At the AM05 level, ordered Hg0.5Mg0.5S [R3m] shows a direction-averaged hole mass mh (harmonic mean) of 0.298 m0, a G_Hill of 16.62 GPa, a polycrystalline Young's modulus (Hill) of 45.27 GPa, a stiffness matrix element C11 of 84.71 GPa and a stiffness matrix element C12 of 45.30 GPa.